First-principles data

Task: estimate the r2SCAN meta-GGA result for the barium actinium niobium oxide Ba$_{2}$AcNbO$_{6}$ (space group P2$_{1}$).
Answer: cell volume 337.4 Å³ and number of formula units Z 2

Task: estimate the r2SCAN meta-GGA result for InGa4BP6 (space group P3m1).
Answer: volume of the unit cell 236.5 Å³, number of atoms in the cell 12 and volume per atom 19.71 Å³